DFT results

With r²SCAN+rVV10, we obtain for P63/mmc Ti3AlC2(0001) on R3m MoS2(0001) a shortest distance across of 2.49 Å and an interface dipole of -0.202 eV. With r²SCAN+rVV10, we obtain for a SiO2(110) (I-42d)/TiO2(101) (I41/amd) junction a shortest distance across of 1.64 Å. Calculations on I4/mmm WSi2(101) on C2/c Y2GeO5(20-1) with r²SCAN+rVV10 yield a shortest distance across of 1.72 Å and an interface dipole of 2.02 eV. With r²SCAN+rVV10, we obtain for a ζ-Fe2N-type W2C(010)/cubic Si(110) junction a shortest distance across of 1.87 Å and an interface dipole of -0.542 eV. With r²SCAN+rVV10, we obtain for a cubic TmAu(110)/cubic CuI(110) junction a shortest distance across of 2.51 Å and an interface dipole of -0.607 eV. Calculations on a tetragonal Ti5Se4(110)/tetragonal BiOI(001) junction with r²SCAN+rVV10 yield a shortest distance across of 3.28 Å. With r²SCAN+rVV10, we obtain for a body-centered cubic Ta(110)/monoclinic CaGa4O7(100) junction a shortest distance across of 2.01 Å and an interface dipole of 0.72 eV. Calculations on a face-centered cubic Pt(111)/tetragonal LaOF(101) junction with r²SCAN+rVV10 yield a shortest distance across of 2.07 Å and an interface dipole of 1.36 eV. With r²SCAN+rVV10, we obtain for a monoclinic CoGe(100)/ε-ZnO2H2(001) junction a shortest distance across of 1.90 Å and an interface dipole of -0.731 eV. Calculations on Fd-3m MgAl2O4(100) on Fm-3m MgO(100) with r²SCAN+rVV10 yield a shortest distance across of 1.87 Å. With r²SCAN+rVV10, we obtain for a trigonal Sc2C(0001)/columbite-type MgNb2O6(100) junction a shortest distance across of 1.95 Å and an interface dipole of 1.88 eV. Calculations on a 3C-Ag(111)/tetragonal CsAgO(110) junction, coincidence cell 2 with r²SCAN+rVV10 yield a shortest distance across of 2.73 Å and an interface dipole of 2.51 eV. With r²SCAN+rVV10, we obtain for P3221 SiO2(10-10) on R-3m AgScO2(0001) a shortest distance across of 1.99 Å. With r²SCAN+rVV10, we obtain for a hexagonal WN(0001)/thortveitite-type In2Si2O7(110) junction a shortest distance across of 2.07 Å and an interface dipole of 0.99 eV. With r²SCAN+rVV10, we obtain for a hexagonal Ho(10-10)/cubic LiCl(100) junction a shortest distance across of 2.76 Å and an interface dipole of 1.10 eV. With r²SCAN+rVV10, we obtain for a skutterudite CoSb3(110)/cubic CdTe(110) junction a shortest distance across of 2.50 Å. Calculations on P6/mmm ScB2(10-11) on P63/mmc Al5C3N(0001) with r²SCAN+rVV10 yield a shortest distance across of 1.88 Å and an interface dipole of 0.938 eV. With r²SCAN+rVV10, we obtain for a D03-ordered Fe3Al(110)/tetragonal Si3Ge(112) [diamond structure (110)] junction a shortest distance across of 2.27 Å and an interface dipole of 0.17 eV. With r²SCAN+rVV10, we obtain for an orthorhombic Pd3S(110)/sulvanite-type Cu3VSe4(110) junction a shortest distance across of 2.38 Å and an interface dipole of -0.65 eV. Calculations on F-43m BP(111)A on Pnma BaCO3(001), fit 2 with r²SCAN+rVV10 yield a shortest distance across of 1.50 Å. With r²SCAN+rVV10, we obtain for a body-centered cubic Mo(110)/rhombohedral LiRhO2(0001) junction a shortest distance across of 2.65 Å and an interface dipole of 2.63 eV. With r²SCAN+rVV10, we obtain for P-3m1 PdTe2(0001) on Pnma MoO3(100) a shortest distance across of 3.12 Å and an interface dipole of -1.77 eV. With r²SCAN+rVV10, we obtain for a cubic CrN(100)/cubic CoCr2O4(100) junction a shortest distance across of 1.90 Å and an interface dipole of -1.25 eV. With r²SCAN+rVV10, we obtain for Fd-3m LaPt2(110) on F-43m BeTe(110) a shortest distance across of 2.18 Å and an interface dipole of -0.908 eV.